First-principles data

1. AgAuLiPO4 (I-4): LDA (remark: doubtful: it includes the strain energy of another functional's geometry) energy of mixing ΔE_mix (reference states: Ag2LiPO4 and Au2LiPO4, both in space group I-4) 3.934 meV/atom